Calculated properties

r2SCAN+rVV10 gives Ba3GeN (C2/m) a formation energy of -0.63 eV per atom. r2SCAN+rVV10 predicts that CoGaNbS4 (Pm) has a formation energy of -0.91 eV per atom. r2SCAN meta-GGA gives Ba2Ca3Al3Ge4 (P-62m) a formation energy of -0.60 eV per atom. PET-MAD-S 1.6 (machine-learned potential) gives Cd3HgSe4 (P-43m) a formation energy of -0.64 eV per atom. r2SCAN meta-GGA predicts that Sr2PtAgSn2 (Pmc21) has a formation energy of -0.72 eV per atom. r2SCAN meta-GGA predicts that Sr2Ni3CuSb4 (P-4m2) has a formation energy of -0.56 eV per atom. r2SCAN meta-GGA predicts that Zr2Pd2GaBi (I-42d) has a formation energy of -0.72 eV per atom. HSE06 hybrid DFT gives In3Al2BP6 (P3m1) a formation energy of -0.25 eV per atom. r2SCAN meta-GGA gives NaPb2IrO6 (R3) a formation energy of -1.16 eV per atom. r2SCAN meta-GGA gives K2SrCaF6 (P21/c) a formation energy of -3.68 eV per atom. r2SCAN meta-GGA gives Hf4ZnSnC2 (P-6m2) a formation energy of -0.73 eV per atom. MS-PBEl predicts that TaRu3 (Pm-3m) has a formation energy of -0.20 eV per atom. mBEEF gives PtCuGaMg (F-43m) a formation energy of -0.58 eV per atom. HSE06+D3(BJ) gives ZrTa3SiGe3Te4 (Cm) a formation energy of -0.53 eV per atom. r2SCAN meta-GGA gives CaZr4O9 (C2/m) a formation energy of -3.59 eV per atom. r2SCAN+rVV10 predicts that Y4BiPTe2 (P2/m) has a formation energy of -1.56 eV per atom. r2SCAN meta-GGA gives Ir3PdSi4 (Pm) a formation energy of -0.72 eV per atom. rev-vdW-DF2 predicts that CaCuC2 (Amm2) (remark: doubtful: it includes the strain energy of another functional's geometry) has a formation energy of 0.01 eV per atom. r2SCAN meta-GGA gives Ti3ZnAl (Cmcm) a formation energy of -0.29 eV per atom. DFT (PBEsol) predicts that Cs2SrTe2O8 (R-3m) has a formation energy of -1.60 eV per atom. r2SCAN meta-GGA predicts that Sr4LaBiSe4 (I4/m) has a formation energy of -2.11 eV per atom. r2SCAN+rVV10 predicts that PbZrO4 (P2/c) has a formation energy of -2.37 eV per atom. r2SCAN meta-GGA predicts that copper niobate (P42/mnm) has a formation energy of -2.37 eV per atom. r2SCAN meta-GGA gives FeCo4Al5 (P4/mmm) a formation energy of -0.47 eV per atom. r2SCAN meta-GGA gives La5In2 (C2/c) a formation energy of -0.39 eV per atom. PBE0 predicts that indium(III) chloride (C2/m) has a formation energy of -1.26 eV per atom. As measured, it has a formation enthalpy of -537 kJ/mol (298 K). HSE06 hybrid DFT predicts that TiGeO4 (I-4) has a formation energy of -2.48 eV per atom. r2SCAN meta-GGA gives SrLa2Mg (Immm) a formation energy of 0.02 eV per atom. r2SCAN meta-GGA gives Fe8RhS8 (Fmmm) a formation energy of -0.51 eV per atom. r2SCAN meta-GGA gives ZrNb3C4 (R-3m) a formation energy of -0.74 eV per atom. r2SCAN meta-GGA predicts that PbCeN (P4/nmm) has a formation energy of -1.17 eV per atom. r2SCAN+rVV10 gives Cs3Ac2NpSe6 (C2/m) a formation energy of -2.00 eV per atom.